Within r²SCAN+U shifted to the HSE06 gap, LiTl$_2$V$_3$F$_{12}$ [R$\bar{3}$m] is found to have a refractive index at 589 nm (across c) of 1.60 and a refractive index at 589 nm (along c) of 1.65. Within r²SCAN+U shifted to the HSE06 gap, Ba2CuMgMo2F14 [C2/c] is found to have a refractive index at 589 nm (at 37° from a) of 1.60, a refractive index at 589 nm (at 37° from c) of 1.71 and a refractive index at 589 nm (along b) of 1.71. Na$_2$SrCeO$_4$ [P2/m] was studied in r²SCAN shifted to the HSE06 gap, where its refractive index at 589 nm (at 42° from a) equals 1.78, its refractive index at 589 nm (along b) equals 1.89 and its refractive index at 589 nm (at 21° from c) equals 1.97. Within r²SCAN+U shifted to the HSE06 gap, CeAgP$_4$O$_{12}$ [P2$_1$/c] is found to have a refractive index at 589 nm (along b) of 1.61, a refractive index at 589 nm (along a) of 1.62 and a refractive index at 589 nm (perpendicular to the ab plane) of 1.64. RbAuTe [Pmma] was studied in r²SCAN+rVV10 shifted to the HSE06 gap, where its refractive index at 589 nm (along a) equals 4.38, its refractive index at 589 nm (along b) equals 2.11 and its refractive index at 589 nm (along c) equals 3.13. Ca5MgBr12 [C2/m] was studied in r²SCAN+rVV10 shifted to the HSE06 gap, where its refractive index at 589 nm (perpendicular to the ab plane) equals 1.80, its refractive index at 589 nm (along a) equals 1.83 and its refractive index at 589 nm (along b) equals 1.83. Na$_3$Sc$_3$NpSe$_8$ [R$\bar{3}$m] was studied in r²SCAN+rVV10 shifted to the HSE06 gap, where its refractive index at 589 nm (across c) equals 2.85 and its refractive index at 589 nm (along c) equals 2.46. Cs$_3$VS$_4$ [Pnma] was studied in r²SCAN+rVV10 shifted to the HSE06 gap, where its refractive index at 589 nm (along a) equals 2.26, its refractive index at 589 nm (along b) equals 2.28 and its refractive index at 589 nm (along c) equals 2.26. Within r²SCAN shifted to the HSE06 gap, ordered CaZr$_{0.5}$Ti$_{0.5}$SiO$_5$ [P$\bar{1}$] is found to have a refractive index at 589 nm (at 44° from b) of 1.84, a refractive index at 589 nm (at 23° from a) of 1.86 and a refractive index at 589 nm (at 17° from c) of 1.98. Within r²SCAN+rVV10 shifted to the HSE06 gap, CaAg$_3$Cl$_6$ [P$\bar{1}$] is found to have a refractive index at 589 nm (at 30° from a) of 1.20, a refractive index at 589 nm (at 13° from c) of 1.82 and a refractive index at 589 nm (at 63° from a) of 1.83. Al1 Cs2 Mn1 S4 [Fddd, No. 70] was studied in r²SCAN+rVV10 shifted to the HSE06 gap, where its refractive index at 589 nm (along a) equals 2.33, its refractive index at 589 nm (along b) equals 1.67 and its refractive index at 589 nm (along c) equals 2.09. Within r²SCAN shifted to the HSE06 gap, LaYO3 [Imma] is found to have a refractive index at 589 nm (along a) of 2.03, a refractive index at 589 nm (along b) of 2.01 and a refractive index at 589 nm (along c) of 2.09.